Computed values

We ran DFT (PBEsol) on HfCe$_2$O$_6$ (P$\bar{3}$m1) and found that its cell volume V is 110.1 Å³ and its number of formula units Z is 1. We ran SevenNet-l3i5 (machine-learned potential) on Ba4ZrSnHf2O12 (I4/mmm) and found that its cell volume V is 597.1 Å³, its number of formula units Z is 2 and its volume per atom is 14.93 Å³. We ran r2SCAN+D4 on AgS (P$\bar{3}$m1) and found that its cell volume V is 81.76 Å³ and its number of formula units Z is 2. We ran r2SCAN+rVV10, at 300 K with vibrations on rock-salt PbSe (Fm-3m) and found that its cell volume V (8 atoms) is 235.9 Å³. When Bi$_2$CdHf$_6$ (P$\bar{6}$2m) is calculated with DFT (PBEsol), the cell volume V (Z = 1) is 199.0 Å³. When VMg$_2$Cl$_6$ (P$\bar{3}$1m) is calculated with r2SCAN+U+rVV10, the cell volume V is 197.4 Å³ and the number of atoms in the cell is 9. We ran PBE+D3 on AlInSb2 (Ima2) and found that its cell volume V is 1050 Å³ and its number of formula units Z is 8. When Bi$_3$AgO$_6$ (P2/m) is calculated with HSEsol, the cell volume V is 148.4 Å³, the number of formula units Z is 1 and the volume per atom is 14.84 Å³.